TlAlO2 (space group R32, rhombohedral)
functional: HSE06
calculated smallest valence-to-conduction band separation at the same k-point: 3.80 eV
crystallographic density Dx: 7.29 g cm⁻³
formation energy with respect to competing phases: -4 meV per atom

Hg3S2 (space group C2/m, monoclinic)
functional: HSE06
calculated smallest valence-to-conduction band separation at the same k-point: 2.33 eV

Ba2SrSO6 (space group Fm-3m)
functional: PBEsol
calculated Eg (direct): 3.591 eV

CsTa2O5(OH) (space group Cc, monoclinic)
functional: HSE06
calculated E_gap: 5.3 eV

sphalerite (zinc sulfide)
functional: rev-vdW-DF2
mh* (harmonic average over directions): 0.355 m_0
experimental value: hole mass = 0.59 m_e (zincblende, 300 K)

InGaAl2O6 (space group Cm), Hg substituting for Al (6-fold site), 1 in 6
functional: r2SCAN0
calculated largest spacing between adjacent energy levels near the Fermi level: 2.303 eV
calculated occupied-unoccupied gap: 1.923 eV
total spin moment per cell: 1 Bohr magnetons
maximum site-projected spin moment: 0.234 Bohr magnetons

BaAg2Cl4 (space group I422, tetragonal)
functional: DD-RSH-CAM with spin-orbit coupling
calculated Eg^dir − Eg (DD-RSH-CAM): 0.15 eV

Sr2ZrNbO6 (space group P4/mmm, tetragonal)
functional: PBE
lattice parameter a: 4.117 angstrom
lattice constant c: 8.241 angstrom
crystallographic density Dx: 5.414 g cm⁻³
⟨dNN⟩: 2.213 angstrom